DFT results

compound, symmetry, theory, result
InAl5B2N8, P3m1, PET-OMat-S (machine-learned potential), cell volume V 161.9 Å³; number of atoms in the cell 16
SnGe3O8, P2/m, SevenNet-0 (machine-learned potential), cell volume V (12 atoms) 125.2 Å³
CsRbK2Au2P2, Pm, r2SCAN, cell volume V 246.1 Å³; number of atoms in the cell 8
Bi3InTe6, P21/m, r2SCAN+rVV10, cell volume V 2130 Å³; number of formula units Z 6
TiGe2O6, C2, PBEsol, cell volume V (Z = 2) 274.3 Å³
Fe2PtPd3Ir2, Pmmm, r2SCAN, cell volume V (8 atoms) 114.1 Å³
CsCl-type ScCu, -, PET-OMat-S (machine-learned potential), cell volume V (2 atoms) 34.34 Å³; volume per atom 17.17 Å³
InGaO3, R3c, CHGNet 0.3.0 (machine-learned potential), "cell volume V (hexagonal axes, Z = 6) 343.4 Å³; volume per atom 11.45 Å³"